Computed values

Crystal, Space group, Method, Remark, Formation energy [eV/atom], lab value
LiMn2Pd3, C2/m, r2SCAN meta-GGA, -, -0.50, -
CaZr2Pt2, I4/mmm, r2SCAN meta-GGA, -, -0.92, -
BCCo2In2Rh4, I4/mmm, SCAN, doubtful: it includes the strain energy of another functional's geometry, -0.21, -
Ir2NbTiY, I-4m2, LAK, doubtful: it includes the strain energy of another functional's geometry, -0.88, -
Sr2Mg2SiGe, Pmc21, DFT (PBEsol), -, -0.50, -
Hf2Nb2Ru, I4/mmm, r2SCAN meta-GGA, -, -0.31, -
BaHfSiO5, C2/c, DFT (PBEsol), -, -3.21, -
F6HfMg, Fm-3m, r2SCAN meta-GGA, -, -4.00, -
O6RuVY, Cccm, r2SCAN meta-GGA, -, -2.26, -
BeS5Zn4, I-4m2, PET-MAD-S 1.6 (machine-learned potential), -, -1.06, -
FeSeTe, Pmn21, DFT (PBEsol), doubtful: two programs disagree under PBEsol, -0.34, -
C10H18Cl2N2O4Zn, C2/c, r²SCAN+rVV10, -, -0.49, -
Cl8F3HLa4, Imm2, rVV10, -, -2.90, -
Ca2Ir2Mg, C2/c, r2SCAN meta-GGA, -, -0.39, -
Al2Ni3Zn, P4/mmm, r2SCAN meta-GGA, -, -0.54, -
CuNiZn2, P4/mmm, r2SCAN meta-GGA, -, -0.17, -
Co2RuSi3Ti3, Amm2, r2SCAN meta-GGA, -, -0.79, -
Li2PbPuS4, P2/m, r2SCAN meta-GGA, -, -1.38, -
ferberite (FeO4W), P2/c, rVV10, -, -1.97, formation enthalpy -1155 kJ/mol (298 K)
KSO4, P-1, MACE-MPA-0 (machine-learned potential), doubtful: it relaxed to a cell whose proportions differ from the given one's by over 8%, -1.66, formation enthalpy -1.656 eV/atom (triclinic)
Cs2Ac2HfS6, C2/m, r²SCAN+rVV10, -, -2.06, -
Fe3GeO4, I-42m, r2SCAN meta-GGA, not the ground state, -1.01, -
Co15AgSn4, P4/mmm, HSE06 hybrid DFT, doubtful, -0.10, -
O4PtV, P-421m, r²SCAN+U, -, -1.63, -